DFT results

hexagonal Mg2Ni by DFT (r2SCAN) → dielectric loss factor ε″ at 633 nm wavelength 19
Na3TeO3F3 (#146) by r²SCAN+D4 (remark: doubtful) → m_h* (harmonic average over directions) 5.625 m₀
bilayer with WS2 on top of SbI3 by r²SCAN+rVV10 with HSE06 band edges (remark: this method failed a lab check: barrier for holes) → valence-band edge of SbI3 above that of WS2 -0.603 eV
Hg2Zn3S5 (#160) by Stillinger-Weber (force field) (remark: without LO-TO splitting) → maximum zone-center phonon frequency (no LO-TO splitting) 454 cm-1
MgHg3S4 (#215), antisite mercury on the magnesium sublattice, optimal growth conditions for forming the defect by r²SCAN+rVV10 with HSE06 band edges (remark: further charges may be stable) → defect formation energy with E_F halfway between the VBM and CBM -0.05 eV
ZrRuRh2 (P4/mmm) by DFT (PBEsol) → cell volume per atom 14.9 Å^3/atom
NbNiRuIr (Pmmm) by DFT (r2SCAN) → principal EFG component V_zz at the Nb site 2.06 ×10²¹ V/m², EFG asymmetry parameter η at the Nb site 0.81, unsigned quadrupole coupling constant (QCC) of Nb 15.9 MHz, highest ν_NQR(Nb) 2.51 MHz, principal EFG component V_zz at the Ni site -1.03 ×10²¹ V/m², EFG asymmetry parameter η at the Ni site 0.28
Sr2Zn2As3 (#12), germanium-on-arsenic substitution, on the 4i (0.11, 0, 0.96) site by hybrid DFT (HSE06) → (0/-) charge transition level above the VBM 0.02 eV, (0/-) charge transition level below the CBM 0.64 eV
C16H23N3O5 (#1) by r²SCAN+SOC → spin-orbit-induced spin splitting in the valence band 0.00 meV, spin splitting of the conduction band 0.00 meV
InGaSb2 (#122) by r²SCAN+rVV10 → computed electronic band gap 0.28 eV; vs expt.: Ga0.5In0.5Sb (alloy, F-43m): band gap = 0.34 eV
MgZr2Cu (P4mm) by DFT (r2SCAN) → density 5.632 g/cc, ⟨d_NN⟩ 2.863 Å, length of lattice vector a 3.160 Å, lattice constant c 7.980 Å, avg. NN distance at the Cu site (8 neighbors) 2.788 Å
ZrPtGa (#194), +1.5% strain along the [11-20] axis, no transverse cell relaxation by hybrid DFT (HSE06) → wavenumber of the lowest-lying optical phonon at the Brillouin zone centre (negative if imaginary) 45.83 cm-1
Mg3Pd4 (#148) by DFT (r2SCAN) → resistivity–mean free path product along the worst axis 17.1 ×10⁻¹⁶ Ω m²
Si2(CN2)N2 (Aea2) by hybrid DFT (HSE06) → optical dielectric constant 3.28, refractive index 1.81, n_max − n_min 0.393, below-gap reflectance 0.083, electronic polarizability 9.51 Å³ per formula unit
Ca2TiO4 (#55) by hybrid DFT (HSE06) → cell volume per atom 12.1 Å^3/atom
LaAgAl (#44) by DFT (r2SCAN) → bulk modulus 63 GPa